Calculated properties

| formula | space group | system | method | remark | result |
|---|---|---|---|---|---|
| 2D heterostructure W0.5Mo0.5Te2/In2Se3-tet | - | - | r2SCAN+rVV10 | - | adhesion energy 14.5 meV/Å^2; interlayer distance 3.67 angstrom; interfacial dipole -0.0401 eV |
| tetragonal ErGa6 | #125 | - | DFT-r2SCAN | - | occupation n_5d per Er atom 2.2; Er 5d-band center vs. E_F (occupied states) -2.67 eV; occupation n_4s per Ga atom 1.0; Ga 4s-band center vs. E_F (occupied states) -6.51 eV; occupation n_4p per Ga atom 2.0; Ga 4p-band center vs. E_F (occupied states) -3.94 eV |
| monoclinic C16H20N2 | #14 | - | r2SCAN+rVV10 | - | electric field gradient V_zz at N -11.3 ×10²¹ V/m²; N quadrupolar asymmetry parameter η_Q 0.03; absolute value of the nuclear quadrupole coupling constant of nitrogen 5.57 MHz; highest zero-field quadrupole resonance frequency of the N nuclei 4.21 MHz |
| MgZn5 | Cmmm | - | DFT-r2SCAN | - | electronic density of states at the Fermi level N(E_F) 0.27 per eV per atom |
| monoclinic KTl2CeBr6 | #14 | - | r2SCAN+U | - | mean atoms-in-molecules (AIM) charge on K 0.85 e; mean atoms-in-molecules (AIM) charge on Tl 0.72 e; mean atoms-in-molecules (AIM) charge on Ce 2.00 e; mean atoms-in-molecules (AIM) charge on Br -0.71 e |
| rhombohedral K2Mg(CO3)2 (dipotassium magnesium dicarbonate) | #166 | - | PBE0 | - | shear modulus (isotropic average) 28.6 GPa; orientation-averaged Young's modulus 73.2 GPa; ν (polycrystalline) 0.279; elastic stiffness c11 162 GPa; elastic stiffness c12 51.8 GPa; elastic stiffness c13 23.7 GPa |
| trigonal Ti2SSe2Te | #156 | - | PBEsol+SOC | - | density of states within about 0.2 eV of the Fermi energy 0.401 states/eV per atom |
| tetragonal ScTiAl2 | #123 | - | DFT-r2SCAN | - | real part of the dielectric function at 633 nm 2.0; imaginary permittivity ε″ at 633 nm 17 |
| amorphous Si39Ge28S33 | - | - | r2SCAN+rVV10 | a learned potential made the glass | mass density 3.089 g/cm^3; elastic modulus (E) 64.318 GPa; mean coordination number 3.313; mean bond length ⟨d⟩ 2.325 angstrom; formation energy -0.143 eV atom⁻¹ |
| tetragonal Cu2SiO4 | #122 | - | PBEsol+SOC | - | density of states within about 0.4 eV of the Fermi energy 0.815 states/eV per atom; max. atomic spin moment m_s 0.390 Bohr magnetons; maximum absolute m_orb over all atomic sites 0.075 Bohr magnetons |
| rhombohedral Mo3Mn2C | #146 | - | DFT-PBEsol | - | cell volume per atom 12.5 Å³/atom |
| monoclinic RbRe3Br10 | #12 | - | r2SCAN+rVV10 | - | electric field gradient V_zz at Rb 3.39 ×10²¹ V/m²; Rb quadrupolar asymmetry parameter η_Q 0.20; absolute value of the nuclear quadrupole coupling constant of rubidium 11.0 MHz; highest zero-field quadrupole resonance frequency of the Rb nuclei 5.52 MHz |
| Pb2ZrTiO6 | P4mm | O vacancy, site 4d at 0.26 0.26 0.35 | DFT-HSE06 | further charges may be stable | double donor level (+2/+1) above E_v 3.03 eV; double donor level (+2/+1) below E_c 0.44 eV; donor level (+1/0) above E_v 3.16 eV; donor level (+1/0) below E_c 0.32 eV |
| trigonal Ta3V8W | #156 | - | DFT-r2SCAN | - | occupation n_5d per Ta atom 4.0; Ta 5d-band center vs. E_F (occupied states) -1.69 eV; occupation n_3d per V atom 4.0; V 3d-band center vs. E_F (occupied states) -1.44 eV; occupation n_5d per W atom 5.0; W 5d-band center vs. E_F (occupied states) -1.94 eV |
| Chevrel-phase NaMo6Se8 | - | - | DFT-r2SCAN | - | Fermi-level DOS projected onto Mo 4d orbitals (per eV per Mo atom) 0.89; Fermi-level DOS projected onto Se 4p orbitals (per eV per Se atom) 0.38 |
| tetragonal Sr2Cu3AuSn4 | #115 | - | DFT-r2SCAN | - | real part of the dielectric function at 633 nm -6.9; imaginary permittivity ε″ at 633 nm 9.1 |
| orthorhombic Ti3Ga2Al (001) | #65 | Ga2Al-terminated, with 3 Ti beneath | DFT-r2SCAN | - | E_vac − E_F 4.15 eV |
| monoclinic KEuPS4 | #11 | - | r2SCAN+rVV10 | - | ΔE to next VB (same spin) 0.00 eV; energy distance to the opposite-spin VBM 2.45 eV |
| La/InGaAs2(110) | - | - | r2SCAN with HSE06 band edges | this method failed a lab check: a barrier's change between two contacts on one III–V crystal; this method failed a lab check: a barrier's change between two nitrides or other such compounds on Si or Ge | electron injection barrier 0.15 eV; hole injection barrier 0.37 eV |
| tetragonal Mg5Rh4Pt | #123 | - | DFT-r2SCAN | - | electronic density of states at the Fermi level N(E_F) 0.39 per eV per atom |
| KLaS2(10-14) (R-3m) with a RuAl(110) (Pm-3m) overlayer | - | - | r2SCAN+rVV10 | this method failed a lab check: work of separation | ideal work of separation 1.36 J m-2 |
| double perovskite NaLa2TaO6 | - | - | DFT-r2SCAN | - | u_rms(Ta) along a at 298 K 0.065 angstrom; RMS atomic displacement (Ta, b axis, 298 K) 0.065 angstrom; rms displacement of Ta along c at 298 K 0.066 angstrom; u_rms(O) along a at 298 K 0.093 angstrom; RMS atomic displacement (O, b axis, 298 K) 0.091 angstrom; rms displacement of O along c at 298 K 0.097 angstrom |
| rhombohedral Zr2RhZn3 | #166 | - | DFT-r2SCAN | - | cell volume per atom 16.4 Å³/atom |
| CuBS2 | P21 | - | DFT-r2SCAN | - | static dielectric constant 9.7 |